First-principles data

CuMnLaGe₂ (space group I4̄m2, no. 119); r2SCAN meta-GGA; elastic constant (C11): 173 GPa; elastic constant (C12): 42.3 GPa; elastic constant (C13): 62.9 GPa; elastic constant (C33): 140 GPa; elastic constant (C44): 66.7 GPa; elastic constant (C66): 55.2 GPa
InRhRuTa (space group F4̄3m, no. 216); r2SCAN meta-GGA; interband ε2 (0.5 eV): 32; interband ε2 (0.75 eV): 26; interband ε2 (1 eV): 19; interband ε2 (1.25 eV): 13; interband ε2 (1.5 eV): 17; interband ε2 (2 eV): 22
Ni₅Ti (space group Cmmm, no. 65), -3% uniaxial deformation along [001]; r2SCAN meta-GGA; lowest optical phonon at the zone centre (negative if imaginary): 168.8 cm⁻¹
ordered Hg₀.₅Zn₀.₅S (space group Pmc2₁, no. 26); r2SCAN meta-GGA (remark: signs depend on the cell's orientation); Pockels coefficient (r33): -6.96 pm/V; Pockels coefficient (r23): 5.18 pm/V; Pockels coefficient (r51): 4.32 pm/V; Pockels coefficient (r42): 2.76 pm/V; Pockels coefficient (r13): 2.08 pm/V
HfK₂Cl₈ (space group C2/m, no. 12); HSE06 hybrid DFT; calculated band gap: 4.4 eV
Ag₃P₂O₇ (space group Imma, no. 74); r2SCAN meta-GGA; mean phonon frequency (Ag): 105 cm-1; mean phonon frequency (P): 606 cm-1; mean phonon frequency (O): 484 cm-1
PtCu4Si (space group C2/m); r2SCAN meta-GGA; absorption of a small sphere in water (400 to 700 nm): 24 μm²/μm³; absorption of a small sphere in water (700 to 1350 nm): 3.7 μm²/μm³
MgAuSn (space group F-43m), on the lattice of MgCuSn; AM05+SOC; density of states within about 0.2 eV of the Fermi level: 0.307 states/eV per atom; mean Fermi velocity: 10.19 10⁵ m/s